Task: estimate the DFT (PBE) result for B<sub>2</sub>NAs (space group P-4m2, no. 115) ([110] axis strained uniaxially by -1.5%).
Answer: volume 9.6 Å³ per atom

Task: estimate the r²SCAN+U result for CuMn<sub>2</sub>F<sub>6</sub> (space group Pbcn, no. 60) (remark: the magnetic order is undecided).
Answer: magnetic moment 0.00 μB per atom